DFT results

According to DFT (r2SCAN), Li2MnHfS4 [P2/m] has a b-axis hole effective mass of 0.60 m₀, a [101] hole mass of 0.79 m₀ and a [101̄] hole mass of 6.8 m₀.